## HfZrSi2As2 (space group No. 99)
SevenNet-l3i5 (machine-learned potential) results
volume of the unit cell: 107.2 Å³
number of formula units Z: 1
volume per atom: 17.86 Å³

## Ba3B2 (space group No. 139)
r2SCAN meta-GGA results
volume of the unit cell: 824.4 Å³
number of formula units Z: 4
volume per atom: 41.22 Å³

## Co2RuNiCu3 (space group No. 38)
r2SCAN meta-GGA results
remark: doubtful
volume of the unit cell: 326.5 Å³
number of formula units Z: 4

## TiIrPtNi (space group No. 47)
r2SCAN meta-GGA results
volume of the unit cell (Z = 1): 54.51 Å³

## Li8Rh4AlGa3 (space group P-43m)
LAK results
volume of the unit cell: 218.6 Å³
number of formula units Z: 1

## KYHf2O6 (space group No. 123)
GGA-PBEsol results
volume of the unit cell (10 atoms): 132.3 Å³

## TiNb3Zn (space group No. 107)
r2SCAN meta-GGA results
volume of the unit cell (Z = 2): 170.0 Å³

## Cr3O5 (space group C2/c)
r2SCAN meta-GGA results
volume of the unit cell (32 atoms): 304.6 Å³

## rutile stannic oxide (space group No. 136)
GGA-PBEsol results
volume of the unit cell: 73.29 Å³
number of atoms in the cell: 6
volume per atom: 12.21 Å³

## CrSi2-type niobium digermanide
r2SCAN meta-GGA results
volume of the unit cell: 145.5 Å³
number of atoms in the cell: 9

## HgZnSe2 (space group No. 160)
rev-vdW-DF2 results
volume of the unit cell (hexagonal axes): 316.3 Å³
number of formula units Z: 3
volume per atom: 26.36 Å³

## Hg2In (space group No. 139)
GGA-PBEsol results
volume of the unit cell: 145.4 Å³
number of formula units Z: 2
volume per atom: 24.23 Å³

## La3SiSb (space group Cmmm)
r2SCAN+rVV10 results
volume of the unit cell: 614.8 Å³
number of atoms in the cell: 20

## molybdenum pentafluoride (space group No. 12)
r2SCANh results
volume of the unit cell (Z = 8): 705.1 Å³
volume per atom: 14.69 Å³

## Ti6Ga2N (space group No. 164)
r2SCAN meta-GGA results
volume of the unit cell: 133.1 Å³
number of atoms in the cell: 9
volume per atom: 14.79 Å³

## Pd8Sn2Sb (space group No. 12)
r2SCAN meta-GGA results
volume of the unit cell: 366.5 Å³
number of atoms in the cell: 22
volume per atom: 16.66 Å³